LiMn2O2(AsO4) (P-1)
functional: r2SCAN+U
Li-induced volumetric strain with respect to the empty framework: 5.4 %
average voltage for full Li extraction: 3.89 V
average binding energy of the Li atoms: 3.89 eV atom⁻¹
energy above the convex hull of competing phases for the host emptied of all lithium: 49 meV per atom
energy above hull after full Li removal: 49 meV per atom